Calculated properties

Al5GaFe10 in #97
functional: DFT-r2SCAN
Fe 3d projected DOS at the Fermi level (states/eV per Fe atom): 0.53
Ga 4s projected DOS at the Fermi level (states/eV per Ga atom): 0.023
Ga 4p projected DOS at the Fermi level (states/eV per Ga atom): 0.17
Al 3p projected DOS at the Fermi level (states/eV per Al atom): 0.21

WSnO5 in #4
functional: r2SCAN+rVV10
calculated direct band gap: 2.54 eV

MgCaSb in #139
functional: DFT-r2SCAN
electronic density of states near the Fermi level (within about 0.2 eV): 0.209 states/eV per atom

CsBaB3H12 in #18
functional: DFT-r2SCAN
effective mass of electrons: 1.40 m₀

P6_3/mmc TaS2(0001) deposited on I4_1/amd HfSiO4(100)
functional: r2SCAN+rVV10 with HSE06 band edges
remark: this method failed a lab check: a barrier's change between two metals on one substrate
n-type barrier height: 4.45 eV
p-type barrier height: 2.84 eV

Cu2ZnSnS4 in I-42m, Sb on Sn's site
functional: r2SCAN with HSE06 band edges
zero-phonon line energy E_ZPL for capture of a hole by the defect with charge 0: 0.61 eV
Franck-Condon shift d_FC for capture of a hole by a center of charge 0: 0.18 eV
mean phonon energy E_ph for capture of a hole by the 0 charge state: 30 meV
lower bound on the Huang–Rhys factor S for hole capture in charge state 0: 5.8
classical activation energy for non-radiative capture of a hole by the defect with charge 0: 0.27 eV
emission peak energy for radiative hole capture in charge state 0: 0.44 eV

CuPbKCl4 in #11
functional: r2SCAN+rVV10
copper electric field gradient (V_zz): -2.67 ×10²¹ V/m²
EFG asymmetry (Cu): 0.74
Cu quadrupolar coupling magnitude: 14.2 MHz
highest zero-field quadrupole resonance frequency of the Cu nuclei: 7.74 MHz

MnGe2F6 in #15
functional: r2SCAN+U+rVV10
remark: elastically unstable
stiffness coefficient c44: 11.6 GPa
stiffness coefficient c55: 9.7 GPa
stiffness coefficient c66: -4.6 GPa
stiffness coefficient c15: -5.9 GPa
stiffness coefficient c25: -0.3 GPa
stiffness coefficient c35: -5.4 GPa